Computed values

Cs3Zn4Sb5O18 in C2/m by r²SCAN+rVV10 -> unit cell volume (120 atoms) 1865 Å³, volume per atom 15.54 Å³
KSiF6 in R-3m by r2SCAN -> volume of the conventional unit cell (hexagonal axes, 24 atoms) 319.0 Å³
KBr in Cmcm by PBEsol -> cell volume V 348.9 Å³, number of formula units Z 4, volume per atom 43.62 Å³
GeSi11C12 in P31m by r²SCAN+rVV10 -> unit cell volume 250.3 Å³, number of formula units Z 1